Simulation summary

* tetragonal AuCsCl3 perovskite [No. 139]: r2SCAN+rVV10 calculated band gap 0.55 eV
* Ga2Cu2La [No. 139]: r2SCAN calculated band gap 0.00 eV